Computed values

rhombohedral InAl₄PAs₄ (R3m, #160) was studied in GGA-PBEsol, where its unit-cell volume (hexagonal axes) equals 701.6 Å³ and its number of atoms in the cell equals 30.

Within r2SCAN0, trigonal Cd₃ZnSeTe₃ (P3m1, #156) is found to have a unit-cell volume of 252.3 Å³ and a number of formula units Z of 1.

Within r2SCAN+D4, CuI (P3m1) is found to have a unit-cell volume (12 atoms) of 318.2 Å³.

Within optB88-vdW, monoclinic NbMoS₄ (Pm, #6) is found to have a unit-cell volume (Z = 1) of 113.9 Å³.

Within r²SCAN, KAg2BN2 (I4/mmm) is found to have a unit-cell volume (12 atoms) of 181.4 Å³.

trigonal Zr₃S₂Se₄ (P3m1, #156) was studied in DFT-LDA, where its unit-cell volume equals 205.4 Å³ and its number of formula units Z equals 1.

trigonal ordered GaTe₀.₇₅Se₀.₂₅ (P3m1, #156) was studied in PET-MAD-S 1.6+D3(BJ) (machine-learned potential), where its unit-cell volume equals 230.0 Å³ and its number of atoms in the cell equals 8.

Within r²SCAN, tetragonal AgHg₂AlTe₄ (I-4, #82) is found to have a unit-cell volume of 528.3 Å³ and a number of atoms in the cell of 16.

orthorhombic TaNbNi₂Si₂ (Pmn2₁, #31) was studied in GGA-PBEsol, where its unit-cell volume equals 158.3 Å³, its number of formula units Z equals 2 and its volume per atom equals 13.19 Å³.

Within r²SCAN, LaNiAl (P-62m) is found to have a unit-cell volume (9 atoms) of 180.6 Å³ and a volume per atom of 20.07 Å³.

Within r²SCAN, monoclinic In₆N₂AsPSb₂ (Cm, #8) is found to have a unit-cell volume of 607.3 Å³ and a number of formula units Z of 2.

Within DFT-LDA, tetragonal Mo₂AlRh (P4/mmm, #123) is found to have a unit-cell volume (4 atoms) of 57.34 Å³ and a volume per atom of 14.33 Å³.